{"formula": "ordered WGe0.75Si1.25", "sg": "Cm", "xc": "PET-MAD-S 1.6 (machine-learned potential)", "bulk elastic modulus [GPa]": 189}